First-principles data

beryllium aluminium oxide (BeAl2O4) [Fd-3m], compare: structure by PBE against the same structure -> GGA-PBE energy difference, this structure minus the lower one in the trial report 54 meV per atom